DFT results

U<sub>2</sub>SbN<sub>2</sub> (I4/mmm)
functional: DFT (PBEsol)
net moment: 3.00 μB/formula unit

Ti5Si3C (P63/mcm)
functional: DFT (r2SCAN)
net moment: 0.00 μB/formula unit

L21 Ru<sub>2</sub>VGe
functional: DFT (r2SCAN)
remark: the magnetic order is undecided
net moment: 1.0 μB/formula unit

Ga<sub>4</sub>Al<sub>5</sub>BiSb<sub>6</sub>As<sub>2</sub> (P1)
functional: r²SCANh
net moment: 0.00 μB/formula unit

BaCe<sub>3</sub>N (Pm-3m)
functional: DFT (PBE)
net moment: 0.00 μB/formula unit

NaPt4CdSi2 (I4/mmm)
functional: DFT (r2SCAN)
net moment: 0.00 μB/formula unit

GdY<sub>3</sub>Sc<sub>4</sub>O<sub>12</sub> (Pm)
functional: PBEsol+SOC
remark: another spin order may be lower
net moment: 6.95 μB/formula unit

Mg<sub>2</sub>TiPd<sub>3</sub> (P-3m1)
functional: DFT (PBEsol)
net moment: 0.00 μB/formula unit

LiCo<sub>2</sub>Se<sub>2</sub> (P-3m1)
functional: DFT (r2SCAN)
net moment: 0.00 μB/formula unit

Sc<sub>6</sub>Ru<sub>5</sub>Ag (P-3m1)
functional: DFT (r2SCAN)
net moment: 0.00 μB/formula unit

Ta<sub>2</sub>TiWCo<sub>8</sub> (P-4m2)
functional: LAK
remark: another spin order may be lower
net moment: 15.30 μB/formula unit

K<sub>2</sub>Sr(CO<sub>3</sub>)<sub>2</sub> (R-3m)
functional: DFT (r2SCAN)
net moment: 0.00 μB/formula unit